DFT results

r2SCAN+rVV10 with HSE06 band edges run on Cd₃TeS₂ (Fdd2), In-for-Cd substitution (In_Cd), 16b lattice site, (x, y, z) = (0.02, 0.08, 0.51), growth limit where this defect forms most easily finished: formation energy with Fermi level in mid gap = -0.37 eV
r2SCAN with HSE06 band edges run on barium titanium oxide (C222₁), Sm-for-Ba substitution (Sm_Ba), 8c site (0.01, 0.33, 0.1), most favorable growth conditions for this defect (remark: further charges may be stable) finished: formation energy with Fermi level in mid gap = -1.27 eV
r2SCAN with HSE06 band edges run on Zn₂GaO₂N (Cmc2₁), vacant Zn site (Va_Zn), at the chemical potentials of the host's decomposition phases finished: formation energy with Fermi level in mid gap = 4.62 eV
r2SCAN with HSE06 band edges run on BeCdGe₂P₄ (I4̄), Sb-for-Ge substitution (Sb_Ge), 2b lattice site, (x, y, z) = (0, 0, 0.5), growth limit where this defect forms most easily finished: formation energy with Fermi level in mid gap = 1.18 eV
r2SCAN with HSE06 band edges run on skutterudite Co₂Ge₃S₃, H at an interstitial site (Hᵢ), in the growth limit that most favours this defect finished: formation energy with Fermi level in mid gap = 1.01 eV
r2SCAN+rVV10 with HSE06 band edges run on Sr₂ZnP₂ (Cmc2₁), Al-for-Zn substitution (Al_Zn), in the growth limit that most favours this defect finished: formation energy with Fermi level in mid gap = 0.34 eV
r2SCAN+rVV10 with HSE06 band edges run on CuInGeSe₄ (I4̄), Cu on the In site (Cu_In), in the growth limit that most favours this defect (remark: further charges may be stable) finished: formation energy with Fermi level in mid gap = 0.53 eV
r2SCAN with HSE06 band edges run on Ba2TmNbO6 (Fm-3m), Tm vacancy, in the growth that favours it most finished: formation energy with Fermi level in mid gap = 0.94 eV
r2SCAN with HSE06 band edges run on Ti₂FePtSb₂ (I4̄2d), Se-for-Sb substitution (Se_Sb), in the growth limit that most favours this defect (remark: further charges may be stable) finished: formation energy with Fermi level in mid gap = 1.68 eV
r2SCAN with HSE06 band edges run on brookite titanium(IV) oxide (Pbca), H at an interstitial site (Hᵢ), in the growth limit that most favours this defect (remark: further charges may be stable) finished: formation energy with Fermi level in mid gap = -0.32 eV
r2SCAN+rVV10 with HSE06 band edges run on 3R-molybdenum(IV) selenide, Fe-for-Mo substitution (Fe_Mo), in the growth limit that most favours this defect finished: formation energy with Fermi level in mid gap = 1.57 eV
r2SCAN+rVV10 with HSE06 band edges run on SnB₂O₃F₂ (P31m), S-for-F substitution (S_F), in the growth limit that most favours this defect (remark: further charges may be stable) finished: formation energy with Fermi level in mid gap = 1.63 eV
r2SCAN+rVV10 with HSE06 band edges run on barium triselenide (P4̄2₁m), Br-for-Se substitution (Br_Se), Wyckoff position 4e (0.19, 0.69, 0.48), at the chemical potential limit most favorable to the defect finished: formation energy with Fermi level in mid gap = 1.02 eV
r2SCAN with HSE06 band edges run on AgAuO₂ (P2₁/c), vacant Ag site (Va_Ag), at the chemical potentials of the host's decomposition phases finished: formation energy with Fermi level in mid gap = 0.97 eV
r2SCAN+rVV10 with HSE06 band edges run on Cs2Te2 (Pbam), Sb on Te's site, in the growth that favours it most finished: formation energy with Fermi level in mid gap = 0.88 eV
r2SCAN with HSE06 band edges run on cubic zirconium oxide sulfide, F-for-O substitution (F_O), in the growth limit that most favours this defect (remark: further charges may be stable) finished: formation energy with Fermi level in mid gap = -0.22 eV
r2SCAN+rVV10 with HSE06 band edges run on MgGa₂SnAs₄ (I4̄2m), Sb-for-Sn substitution (Sb_Sn), in the growth limit that most favours this defect finished: formation energy with Fermi level in mid gap = 0.65 eV
r2SCAN with HSE06 band edges run on Cu₂CdSiTe₂S₂ (Fmm2), Tb-for-Cd substitution (Tb_Cd), in the growth limit that most favours this defect finished: formation energy with Fermi level in mid gap = 1.04 eV
r2SCAN with HSE06 band edges run on aluminum orthovanadate (P1̄), vacant Al site (Va_Al), 2i, frac. coords. 0.46 0.38 0.71, growth conditions minimizing the defect's E_form (remark: further charges may be stable) finished: formation energy with Fermi level in mid gap = 4.27 eV
r2SCAN with HSE06 band edges run on In6MoO12 (R-3), Sn on In's site, in the growth that favours it most (remark: further charges may be stable) finished: formation energy with Fermi level in mid gap = -1.06 eV
r2SCAN with HSE06 band edges run on strontium metaborate (Pbcn), Cl-for-O substitution (Cl_O), Wyckoff 8d, x = 0.09, y = 0.24, z = 0.59, optimal growth conditions for forming this defect finished: formation energy with Fermi level in mid gap = 2.73 eV
r2SCAN+rVV10 with HSE06 band edges run on hexagonal antiperovskite Ba₃SbN, H at an interstitial site (Hᵢ), in the growth limit that most favours this defect finished: formation energy with Fermi level in mid gap = 0.24 eV
r2SCAN with HSE06 band edges run on half-Heusler YNiSb, O-for-Sb substitution (O_Sb), in the growth limit that most favours this defect finished: formation energy with Fermi level in mid gap = 4.49 eV
r2SCAN+rVV10 with HSE06 band edges run on MgCd₄Se₅ (I4̄), vacant Se site (Va_Se), 2c site (0, 0.5, 0.25), most favorable growth conditions for this defect (remark: further charges may be stable) finished: formation energy with Fermi level in mid gap = 1.34 eV